Calculations on RbKRhF6 (P3m1, no. 156) with r2SCAN yield a total spin moment per formula unit of 0.00 μB.